First-principles data

Formula	Symmetry	Method	Bare plasma frequency ωpl [eV]	RMS Fermi velocity [×10⁵ m/s]	Product of electrical resistivity ρ and carrier mean free path λ [×10⁻¹⁶ Ω m²]	Minimum plasma frequency [eV]	Largest principal plasma frequency [eV]	Resistivity × MFP along the best axis [×10⁻¹⁶ Ω m²]
Pd8Ga	I4/mmm	r²SCAN	5.33	4.57	8.59	5.15	5.67	7.23